When tetragonal Mn₉Cu₂Al₅ (I4/mmm, No. 139) is calculated with r2SCAN meta-GGA, the unit cell volume is 441.9 Å³ and the number of formula units Z is 2.
We ran HSE06+D3(BJ) on La2CI2 (P-3m1) and found that its unit cell volume is 149.1 Å³, its number of atoms in the cell is 5 and its volume per atom is 29.82 Å³.
We ran DFT-LDA on monoclinic MoAs₂ (C2/m, No. 12) and found that its volume of the conventional unit cell is 195.4 Å³ and its number of atoms in the cell is 12.
We ran PET-OMAD-S (machine-learned potential) on full-Heusler LiPd₂Ge and found that its unit-cell volume is 213.8 Å³ and its number of atoms in the cell is 16.
When tetragonal Tl₂ZnGeTe₄ (I-42m, No. 121) is calculated with r2SCAN+rVV10, the conventional cell volume (Z = 2) is 486.9 Å³.
We ran r2SCAN+rVV10 on hexagonal Sc₆OsTe₂ (P-62m, No. 189) and found that its unit-cell volume is 197.5 Å³ and its number of formula units Z is 1.
When PtPdNi2Si2 (P4mm) is calculated with DFT-LDA, the unit cell volume is 73.49 Å³ and the number of atoms in the cell is 6.
When tetragonal FeGa₃ (P4₂/mnm, No. 136) is calculated with r2SCAN+rVV10, the unit cell volume (Z = 4) is 245.9 Å³ and the volume per atom is 15.37 Å³.